Calculated properties

We ran r2SCAN on La3PdAg3 [Imm2] (remark: metallic, and in good metals electrons carry most of the heat) and found that its bulk over shear modulus is 4.70, its longitudinal sound speed is 3.02 km/s, its transverse sound speed is 1.23 km/s, its mean sound speed is 1.39 km/s, its Debye temperature is 138 K and its minimum lattice thermal conductivity is 0.34 W/(m K).
When HfZrNiSi3 [Pm] is calculated with MACE-MPA-0 (machine-learned potential), the volume is 16 Å³ per atom.
When LaCu2GaGe [I4mm] (at the lattice parameters of LaRh2GaGe) is calculated with LDA, the computed band gap is 0.0 eV.
We ran AM05 on ordered Hg0.25Mg0.75Se0.75Te0.25 [P3m1] (remark: doubtful: it includes the strain energy of another functional's geometry) and found that its formation energy is -0.9 eV per atom.
We ran r2SCAN on NbV2Al [P4/mmm] and found that its formation energy is -0.3 eV per atom.
We ran r2SCAN on the (110) surface of half-Heusler TiNiSn [F-43m] (ending in TiNiSn over TiNiSn) and found that its outer atoms move out from slab middle (Ti) is -0.15 Å, its outer atoms move out from slab middle (Ni) is -0.16 Å and its outer atoms move out from slab middle (Sn) is 0.18 Å.
When YW3B4 [Pmm2] is calculated with r2SCAN, the resistivity times mean free path along worst axis is 30.7 ×10⁻¹⁶ Ω m².
We ran r2SCAN+U on BaBiCr2O8 [C2/m] and found that its site moments (Cr) is 0.42 μB.
When a Si-on-B substitution in K2Zr(BO3)2 [R-3m] is calculated with r2SCAN with HSE06 band edges (remark: further charges may be stable), the transition level above valence band (+1/-1) is 3.12 eV and the transition level below conduction band (+1/-1) is 2.17 eV.
We ran r2SCAN on ordered MgSn0.5Si0.5N2 [I-42m] (-3% axial strain in the [100] direction) and found that its energy relative to the unstrained cell is 3.725 meV/atom and its uniaxial stress, positive in tension is -3.109 GPa.
When CoPdNi5 [Imm2] is calculated with OFR2, the computed band gap is 0.0 eV.
When amorphous Ca36B35Al29 oxide is calculated with r2SCAN+rVV10 (remark: a learned potential made the glass), the mean Born charge (Al) is 2.61 e, the mean Born charge (B) is 2.04 e, the mean Born charge (Ca) is 2.34 e and the mean Born charge (O) is -1.76 e.
We ran r2SCAN+rVV10 and r2SCAN on BaAg2SiTeSe3 [P1] and found that its largest shear thickness coupling k2 is 2.5 %, its largest clamped film e31f is 0.37 C/m² and its largest harvesting figure is 1.2 GPa.
We ran r2SCAN+U+rVV10 on K3Cu2NiBr9 [P-3m1] and found that its net magnetic moment is 0.0 μB per atom.
When MgZn2P2 [P-3m1] is calculated with r2SCAN, the elastic constant (C11) is 164 GPa, the elastic constant (C12) is 54.5 GPa, the elastic constant (C13) is 35.1 GPa, the elastic constant (C33) is 146 GPa, the elastic constant (C44) is 30.5 GPa and the elastic constant (C14) is -8.1 GPa.
When BeCu2F4 [I-42m] is calculated with HSE06+BSE, the binding energy of the lowest direct exciton is 0.867 eV.
We ran r2SCAN on La(SeH)2Cl [P2_1/m] and found that its electron density of states mass is 1.2 m_e, its effective density of conduction states at 300 K is 3.4e+19 per cm³, its distance to the next conduction band is 0.17 eV, its hole mass is 0.91 m_e, its hole density of states mass is 1.0 m_e and its effective density of valence states at 300 K is 2.6e+19 per cm³.
We ran r2SCAN on CaLa2PdIn3Ge2 [Amm2] and found that its reflectance (450 nm) is 50 %, its reflectance (550 nm) is 55 %, its reflectance (633 nm) is 55 % and its reflectance (650 nm) is 56 %.
When Hf2InB [R-3m] is calculated with r2SCAN, the absorption of a small sphere in water (400 to 700 nm) is 14 μm²/μm³ and the absorption of a small sphere in water (700 to 1350 nm) is 6.6 μm²/μm³.
We ran r2SCAN on NaGeSbO5 [C2/c] (temp. 600 K) and found that its lattice thermal conductivity is 2.0 W/(m K), its isotopically pure lattice thermal conductivity is 2.0 W/(m K), its lattice thermal conductivity in 100 nm grains is 1.8 W/(m K), its lattice thermal diffusivity is 0.66 mm²/s, its isochoric heat capacity is 3.06 MJ/(m³ K) and its heat capacity weighted anharmonic linewidth percent of frequency is 7.7.
When Pb6Sb2AsI3 [C2/m] is calculated with r2SCAN+rVV10, the field gradient Vzz (Sb) is -7.45 ×10²¹ V/m², the field gradient's asymmetry (Sb) is 0.01, the quadrupole coupling size (Sb) is 97.8 MHz, the highest NQR line (Sb) is 29.3 MHz, the field gradient Vzz (As) is -2.08 ×10²¹ V/m² and the field gradient's asymmetry (As) is 0.01.
When amorphous 37.1Al2O3–48.5SiO2–14.4P2O5 (mol%) is calculated with r2SCAN+rVV10 (remark: a learned potential made the glass), the Cahill-Pohl minimum thermal conductivity at 300 K is 1.1 W/(m K), the Cahill-Pohl minimum thermal conductivity at high temperature is 1.4 W/(m K), the longitudinal speed of sound is 6.33 km/s and the transverse speed of sound is 3.66 km/s.
When YRh4Zn3 [P4/mmm] is calculated with r2SCAN, the field gradient Vzz (Y) is 0.46 ×10²¹ V/m², the field gradient's asymmetry (Y) is 0.00, the field gradient Vzz (Rh) is -2.40 ×10²¹ V/m² and the field gradient's asymmetry (Rh) is 0.56.
When Y3RuIr2 [P-3m1] is calculated with r2SCAN, the bulk modulus is 134 GPa.
We ran r2SCAN on MnPt4Cu3 [I4/mmm] and found that its volume is 14 Å³ per atom.
We ran rVV10 on elemental iodine [P2/c] and found that its lowest optical phonon at the zone centre (negative if imaginary) is 28.91 cm⁻¹.
When Ti10GeSb6 [P-31m] is calculated with r2SCAN, the shear modulus is 65.5 GPa, the Young's modulus is 167 GPa, the Poisson ratio is 0.27, the density is 6.83 g/cm³, the hydrostatic bulk modulus is 123 GPa and the universal anisotropy index is 0.47.
We ran r2SCAN on YTi4Ir5 [P4/mmm] and found that its reflectance (450 nm) is 51 %, its reflectance (550 nm) is 48 %, its reflectance (633 nm) is 51 % and its reflectance (650 nm) is 51 %.
When Hf2TiPt4Sb4 [I-42m] (at 300 K) is calculated with r2SCAN, the median free path (heat carriers) is 110 nm, the median speed (heat carriers) is 2.1 km/s and the median lifetime (heat carriers) is 45 ps.
We ran r2SCAN with HSE06 band edges on the Co interstitial in t-zirconium(IV) oxide (remark: further charges may be stable) and found that its transition level above valence band (+3/+2) is 2.58 eV, its transition level below conduction band (+3/+2) is 3.12 eV, its transition level above valence band (+2/+1) is 3.08 eV and its transition level below conduction band (+2/+1) is 2.62 eV.
We ran r2SCAN on Ta2SeS2 [P2_1/m] and found that its permittivity at 633 nm (ε1) is 8.5 and its permittivity at 633 nm (ε2) is 5.5.
When hexagonal CoNiP [P-62m] is calculated with r2SCAN, the colour CIELAB (L*) is 77, the colour CIELAB (a*) is -2, the colour CIELAB (b*) is 1 and the colour CIELAB (C*) is 3.